Calculated properties

Co5Ni3 (space group Cmmm, orthorhombic) | r²SCAN | net magnetic moment per f.u. 11.34 μB
V13Mo3 (space group Amm2, orthorhombic) | r²SCAN | net magnetic moment per f.u. 0.00 μB
beta-GaS (space group P63/mmc) | vdW-DF-cx | net magnetic moment per f.u. 0.00 μB
InTaO3 (space group R3m, rhombohedral) | r2SCANh | net magnetic moment per f.u. 0.00 μB
platinum digermanide (space group Pnnm, orthorhombic) | r²SCAN | net magnetic moment per f.u. 0.00 μB
NiPtCl6 (space group R-3, rhombohedral) | optB86b-vdW (remark: other calculations of this phase find no net moment) | net magnetic moment per f.u. 2.05 μB
AcRhSbO (space group P4/nmm) | r²SCAN | net magnetic moment per f.u. 0.29 μB
Rb2NbVO6 (space group C222_1, orthorhombic) | r²SCAN | net magnetic moment per f.u. 0.00 μB